Simulation summary

## Sm(OH)2Cl (Pnma)
r2SCAN meta-GGA results
unit cell volume: 297.6 Å³
number of formula units Z: 4
volume per atom: 12.40 Å³

## Sc6ReO12 (R-3)
r2SCAN meta-GGA results
unit cell volume (hexagonal axes): 644.7 Å³
number of formula units Z: 3

## RbBa2NbO5 (I4/mcm)
r2SCAN meta-GGA results
unit cell volume (36 atoms): 685.8 Å³

## LiCd2GaTe4 (I-42m)
DFT (PBEsol) results
unit cell volume: 507.6 Å³
number of formula units Z: 2
volume per atom: 31.73 Å³

## YRhSe (F-43m)
SCAN+rVV10 results
unit cell volume (12 atoms): 245.8 Å³

## tin monocarbide (P6_3mc)
DFT (PBE) results
unit cell volume: 131.2 Å³
number of atoms in the cell: 8
volume per atom: 16.40 Å³

## WNi8 (I4/mmm)
PET-OMat-S (machine-learned potential) results
unit cell volume (Z = 2): 202.4 Å³
volume per atom: 11.24 Å³

## Hf3ZrAu4Al4 (Imm2)
HSE06 hybrid DFT results
unit cell volume (24 atoms): 441.0 Å³

## ScTi2N2 (C2/m)
r2SCAN meta-GGA results
unit cell volume: 242.4 Å³
number of atoms in the cell: 20
volume per atom: 12.12 Å³

## RbCu4Te3 (P4/mmm)
DFT (PBEsol) results
unit cell volume: 184.0 Å³
number of formula units Z: 1

## AlB2-type vanadium diboride (P6/mmm)
HSE06 hybrid DFT results
unit cell volume: 22.85 Å³
number of formula units Z: 1
volume per atom: 7.616 Å³

## Ta2RhSi2 (C2/m)
r2SCAN meta-GGA results
unit cell volume (Z = 4): 298.4 Å³

## TlLa4AlTiTa4O20 (P-1)
r2SCAN meta-GGA results
unit cell volume: 927.5 Å³
number of atoms in the cell: 62
volume per atom: 14.96 Å³

## Ga3AlPAs3 (P3m1)
HSE06 hybrid DFT results
unit cell volume: 178.3 Å³
number of formula units Z: 1

## K6H3ClF2 (C2/m)
r2SCAN meta-GGA results
unit cell volume: 548.6 Å³
number of formula units Z: 2
volume per atom: 22.86 Å³

## RbZr2Se6 (Immm)
r2SCAN+rVV10 results
unit cell volume (Z = 2): 460.8 Å³